Computed values

LaCeBeN3 [P21/m] by r2SCAN => La-site Vzz -10.5 ×10²¹ V/m², electric field gradient asymmetry η at the lanthanum nucleus 0.21, modulus of the lanthanum nuclear quadrupole coupling e²Qq/h 52.4 MHz, frequency of the uppermost La NQR line 11.2 MHz, Ce-site Vzz -23.6 ×10²¹ V/m², electric field gradient asymmetry η at the cerium nucleus 0.63
PdIr2Y5 [No. 140] by r2SCAN => Pd-site Vzz -3.69 ×10²¹ V/m², electric field gradient asymmetry η at the palladium nucleus 0.00, modulus of the palladium nuclear quadrupole coupling e²Qq/h 58.9 MHz, frequency of the uppermost Pd NQR line 17.7 MHz
ScAgSrSe2S [No. 63] by r2SCAN => S-site Vzz -1.64 ×10²¹ V/m², electric field gradient asymmetry η at the sulfur nucleus 0.05, modulus of the sulfur nuclear quadrupole coupling e²Qq/h 2.74 MHz, frequency of the uppermost S NQR line 1.37 MHz
Co2CsSbBr8 [No. 148] by r2SCAN+U+rVV10 => Cs-site Vzz 3.71 ×10²¹ V/m², electric field gradient asymmetry η at the cesium nucleus 0.00, modulus of the cesium nuclear quadrupole coupling e²Qq/h 0.308 MHz, frequency of the uppermost Cs NQR line 0.066 MHz, Co-site Vzz 0.96 ×10²¹ V/m², electric field gradient asymmetry η at the cobalt nucleus 0.00
InGa2I3 [I4/mmm] by r2SCAN+rVV10 => In-site Vzz 2.78 ×10²¹ V/m², electric field gradient asymmetry η at the indium nucleus 0.00, modulus of the indium nuclear quadrupole coupling e²Qq/h 51.9 MHz, frequency of the uppermost In NQR line 8.65 MHz, Ga-site Vzz -1.24 ×10²¹ V/m², electric field gradient asymmetry η at the gallium nucleus 0.00
CaAuSi [C2/m] by r2SCAN => Ca-site Vzz 0.50 ×10²¹ V/m², electric field gradient asymmetry η at the calcium nucleus 0.11, modulus of the calcium nuclear quadrupole coupling e²Qq/h 0.497 MHz, frequency of the uppermost Ca NQR line 0.106 MHz, Si-site Vzz 2.37 ×10²¹ V/m², electric field gradient asymmetry η at the silicon nucleus 0.38
Ti2Na2Sb2O [No. 139] by r2SCAN => O-site Vzz -2.01 ×10²¹ V/m², electric field gradient asymmetry η at the oxygen nucleus 0.10, modulus of the oxygen nuclear quadrupole coupling e²Qq/h 1.25 MHz, frequency of the uppermost O NQR line 0.373 MHz
KLuP2S6 [P-1] by r2SCAN => K-site Vzz 0.58 ×10²¹ V/m², electric field gradient asymmetry η at the potassium nucleus 0.36, modulus of the potassium nuclear quadrupole coupling e²Qq/h 0.841 MHz, frequency of the uppermost K NQR line 0.429 MHz, Lu-site Vzz 10.6 ×10²¹ V/m², electric field gradient asymmetry η at the lutetium nucleus 0.26